Within DFT-r2SCAN, Eu3Ir2H12 (P-3m1) is found to have an E_above_hull of 0.0 meV atom⁻¹, an E_coh per atom of 3.53 eV atom⁻¹, a crystal density of 7.44 g/cc and a formation energy per atom including spin-orbit coupling of -0.654 eV atom⁻¹.
ordered Na0.5Li0.5CoCl3 (C2/c) was studied in r²SCAN+U+rVV10, where its E_above_hull equals 51 meV atom⁻¹ and its crystal density equals 2.66 g/cc.
Within DFT-r2SCAN, Ba(NO3)Cl (Pnma) is found to have an E_above_hull of 3 meV atom⁻¹, an E_coh per atom of 4.40 eV atom⁻¹ and a crystal density of 3.94 g/cc. Experimentally, it has a density of 4.64 g/cm³ (X-ray density, X-ray diffraction).
Within r²SCAN+U, CuTa2O6 (Pmmm) is found to have an E_above_hull of 0.0 meV atom⁻¹, a crystal density of 8.14 g/cc and a formation energy per atom including spin-orbit coupling of -2.667 eV atom⁻¹.